{"formula": "NaSrIrH6", "sg": "P3m1, No. 156", "xc": "r²SCAN+rVV10", "volume of the conventional unit cell (9 atoms) [Å³]": 99.73, "volume per atom [Å³]": 11.08}
{"formula": "TiSnS4", "sg": "Imma, No. 74", "xc": "MACE-MPA-0 (machine-learned potential)", "volume of the unit cell (Z = 4) [Å³]": 532.2}
{"formula": "GaAl6As5Sb2", "sg": "R3m, No. 160", "xc": "GFN1-xTB (tight binding)", "volume of the conventional unit cell (hexagonal axes, Z = 3) [Å³]": 969.6, "volume per atom [Å³]": 23.09}
{"formula": "La2CuZn", "sg": "Pmm2, No. 25", "xc": "mBEEF", "conventional cell volume (Z = 1) [Å³]": 97.20, "volume per atom [Å³]": 24.30}
{"formula": "Hf4CN", "sg": "Cmmm, No. 65", "xc": "SevenNet-0 (machine-learned potential)", "cell volume V [Å³]": 191.9, "number of formula units Z": 2}
{"formula": "Fe4TeSe3S4", "sg": "Cm", "xc": "DFT (r2SCAN)", "volume of the conventional unit cell [Å³]": 377.0, "number of formula units Z": 2}
{"formula": "Li4Fe5Sb3O16", "sg": "Cm, No. 8", "xc": "r²SCAN+U", "unit cell volume (56 atoms) [Å³]": 617.1}
{"formula": "AgBr", "sg": "F-43m", "xc": "AM05", "conventional cell volume (Z = 4) [Å³]": 242.1}